According to hybrid DFT (HSE06), a H_i center in wurtzite gallium(III) nitride (P63mc) has a metastable acceptor level (0/−) above E_v of 2.01 eV and a metastable acceptor level (0/−) below E_c of 1.18 eV.
According to DFT (r2SCAN), Zn vacancy in InGaZnO4 (P2/m) (an ordered alloy) has a metastable double acceptor level (−/2−) above E_v of 0.51 eV.
At the DFT (r2SCAN) level, a H_i-H_i pair in zircon-type ZrSiO4 shows a metastable double donor level (2+/+) above E_v of 4.56 eV, a metastable donor level (+/0) above E_v of 1.31 eV, a metastable acceptor level (0/−) above E_v of 5.24 eV and a metastable double acceptor level (−/2−) above E_v of 4.30 eV.
At the hybrid DFT (HSE06) level, Si vacancy in alpha-quartz SiO2 (P3221) (remark: the host may rearrange around v_Si(-2)) shows a metastable double acceptor level (−/2−) above E_v of 4.19 eV and a metastable double acceptor level (−/2−) below E_c of 3.59 eV.
According to hybrid DFT (HSE06), a N_O-Nb_Sn pair in rutile stannic oxide (remark: N_O–Nb_Sn(+6) may not be converged; the host may rearrange around N_O–Nb_Sn(+6)) has a metastable transition level (6+/5+) above E_v of 0.96 eV and a metastable transition level (6+/5+) below E_c of 1.88 eV.
According to DFT (r2SCAN), a Ta_Hf-Y_Hf pair in ordered Hf0.5Zr0.5O2 (Pc) (alloy in an ordered configuration) (remark: some electrons of Ta_Hf–Y_Hf(-4) may be the host's own) has a metastable transition level (3−/4−) above E_v of 4.36 eV.
According to DFT (r2SCAN), a N_O-Ti_Zr pair in baddeleyite (zirconium oxide) (remark: N_O–Ti_Zr(+5) may not be converged) has a metastable transition level (6+/5+) above E_v of -0.80 eV.
According to hybrid DFT (HSE06), Mg on C's site next to Mg on C's site in C (Fd-3m) (remark: Mg_C–Mg_C(+2) is lower with its parts further apart; Mg_C–Mg_C(+2) may not be converged; a lower state of Mg_C–Mg_C(+2) may be missing) has a metastable double donor level (2+/+) above E_v of 2.06 eV and a metastable double donor level (2+/+) below E_c of 3.25 eV.
At the DFT (r2SCAN) level, a Ga_Cd-Vac_Cd pair in zinc blende cadmium telluride (F-43m) shows a metastable donor level (+/0) above E_v of -0.10 eV and a metastable acceptor level (0/−) above E_v of 0.13 eV.
At the DFT (r2SCAN) level, an Al_Ge-Al_Ge pair in alpha-quartz germanium oxide (remark: the host may rearrange around Al_Ge–Al_Ge(0)) shows a metastable acceptor level (0/−) above E_v of 0.62 eV.
According to DFT (r2SCAN), an Al_Hf-In_Hf pair in monoclinic hafnium dioxide (P21/c) has a metastable double acceptor level (−/2−) above E_v of 0.59 eV.
At the DFT (r2SCAN) level, a Cl_O-Mg_Al pair in alpha-aluminium oxide shows a metastable double donor level (2+/+) above E_v of -0.07 eV and a metastable donor level (+/0) above E_v of -0.08 eV.
At the PBE0 level, C on O's site next to Mg on In's site in bixbyite In2O3 (Ia-3) (remark: C_O–Mg_In(+3) has rearranged away from the named sites) shows a metastable transition level (4+/3+) above E_v of 1.96 eV.
According to hybrid DFT (HSE06), a N_O-H_i pair in hafnon (hafnium orthosilicate) has a metastable double donor level (2+/+) above E_v of 1.20 eV, a metastable double donor level (2+/+) below E_c of 6.04 eV, a metastable donor level (+/0) above E_v of 1.14 eV, a metastable donor level (+/0) below E_c of 6.10 eV, a metastable acceptor level (0/−) above E_v of 7.19 eV and a metastable acceptor level (0/−) below E_c of 0.05 eV.
According to DFT (r2SCAN), a Be_Ga-Vac_Ga pair in monoclinic gallia (remark: Be_Ga–v_Ga can rearrange into a lower defect) has a metastable double acceptor level (−/2−) above E_v of 0.74 eV.
At the hybrid DFT (HSE06) level, an In_Sn-K_Sn pair in alpha-stannous oxide shows a metastable acceptor level (0/−) above E_v of 0.19 eV, a metastable acceptor level (0/−) below E_c of 0.42 eV, a metastable double acceptor level (−/2−) above E_v of 0.08 eV and a metastable double acceptor level (−/2−) below E_c of 0.53 eV.
At the PBE0 level, a H_i center in CaF2 (calcium fluoride) (Fm-3m) shows a metastable donor level (+/0) above E_v of 6.77 eV and a metastable acceptor level (0/−) above E_v of 6.09 eV.